Calculated properties

compound	symmetry	method	result
B2 lead sulfide	-	DFT (r2SCAN)	unit cell volume 48.09 Å³; number of formula units Z 1; volume per atom 24.05 Å³
CaBe5P4	P-3m1	hybrid DFT (HSE06)	unit cell volume (Z = 1) 139.8 Å³
LiNiAc2O6	Fm-3m	DFT (r2SCAN)	unit cell volume (Z = 4) 468.0 Å³; volume per atom 11.70 Å³
Ba2LuZrO6	C2/m	hybrid DFT (HSE06)	unit cell volume (20 atoms) 310.2 Å³
HfV2O4(OH)2	Pnma	r2SCAN+U	conventional cell volume 448.4 Å³; number of formula units Z 4
CsYIn2Cl6	R3	HISS	volume of the conventional unit cell (hexagonal axes) 1108 Å³; number of atoms in the cell 30; volume per atom 36.94 Å³
InAl4N5	Cc	hybrid DFT (HSE06)	conventional cell volume 449.6 Å³; number of formula units Z 4; volume per atom 11.24 Å³
Eu3CoO4	Pm-3m	DFT-PBE	cell volume V 118.5 Å³; number of formula units Z 1; volume per atom 14.81 Å³
barium orthogermanate	Pnma	rigid-ion Morse (force field)	volume of the unit cell 490.9 Å³; number of atoms in the cell 28
Cr2PtAu5	I4/mmm	hybrid DFT (HSE06)	volume of the conventional unit cell 267.9 Å³; number of atoms in the cell 16
Ti3Zn2N	P4132	r2SCAN+rVV10	cell volume V (24 atoms) 315.1 Å³
Zr3TeSe2	R32	optPBE-vdW	volume of the conventional unit cell (hexagonal axes, 18 atoms) 395.1 Å³